Compound & Symmetry & Functional & Result \\
\hline
C$_{12}$H$_{6}$O$_{4}$·2H$_{2}$O & P$\bar{1}$ & r2SCAN+rVV10 shifted to the HSE06 gap & index of refraction at 23° to the a-axis for a wavelength of 589 nm 1.52; refractive index n at 34° from [010] (λ = 589 nm) 1.77; refractive index at 589 nm at 50° to the c axis 2.61 \\
C$_{12}$H$_{20}$N$_{2}$O$_{2}$S & P2$_{1}$ & r2SCAN+rVV10 shifted to the HSE06 gap & refractive index at 589 nm at 3° to the c axis 1.57; n (E ∥ b, λ = 589 nm) 1.69; index of refraction at 589 nm approximately perpendicular to the bc-plane 1.74 \\
CuSeSnTe$_{2}$Y & Cmcm & r2SCAN+rVV10 shifted to the HSE06 gap & refractive index along the a axis at 589 nm 5.43; n (E ∥ b, λ = 589 nm) 4.97; index of refraction for c-polarized light (589 nm) 5.26 \\
H$_{5}$Na$_{2}$O$_{6}$Sb & P$\bar{1}$ & r2SCAN shifted to the HSE06 gap & refractive index n at 40° from [010] (λ = 589 nm) 1.62; index of refraction at 46° to the a-axis for a wavelength of 589 nm 1.64; refractive index at 589 nm at 31° to the c axis 1.65 \\
CaNiSc4O8 & R3m & r2SCAN+U shifted to the HSE06 gap & refractive index perpendicular to the c axis at 589 nm 1.98; index of refraction for c-polarized light (589 nm) 1.95 \\
GeO$_{8}$S$_{2}$ & C2/c & r2SCAN+rVV10 shifted to the HSE06 gap & index of refraction at 589 nm approximately perpendicular to the bc-plane 1.60; refractive index at 589 nm at 6° to the c axis 1.66; n (E ∥ b, λ = 589 nm) 1.67 \\
Mo$_{3}$O$_{12}$Rb$_{2}$Se & P6$_{3}$ & r2SCAN shifted to the HSE06 gap & refractive index perpendicular to the c axis at 589 nm 2.17; index of refraction for c-polarized light (589 nm) 2.11 \\
B$_{3}$FO$_{9}$Sr$_{5}$ & Pnma & r2SCAN shifted to the HSE06 gap & refractive index along the a axis at 589 nm 1.68; n (E ∥ b, λ = 589 nm) 1.68; index of refraction for c-polarized light (589 nm) 1.69 \\